* zinc zirconate (I4/mcm): DFT (PBEsol) cell volume 244.5 Å³, number of formula units Z 4, volume per atom 12.23 Å³
* Ti4HfSiN2 (P-6m2): HSE06 hybrid DFT cell volume (Z = 1) 107.0 Å³